DFT results

In2HfSiO7 (Cm, No. 8)
functional: DFT-HSE06
a-axis lattice constant: 6.589 angstrom
b lattice parameter: 8.839 angstrom
unit cell dimension c: 5.234 angstrom
ρ_calc: 6.094 g/cm³
mean nearest-neighbour (NN) spacing: 1.829 angstrom
lattice parameter β (conventional cell): 101.4 °

BeHg3S4 (P-43m, No. 215), at 0.5 GPa
functional: DFT-HSE06
a-axis lattice constant: 5.632 angstrom
ρ_calc: 6.871 g/cm³
mean nearest-neighbour (NN) spacing: 2.294 angstrom
smallest first-neighbour distance of beryllium: 2.138 angstrom
largest Be–ligand distance in the first coordination shell: 2.138 angstrom
volumetric change: -0.732 %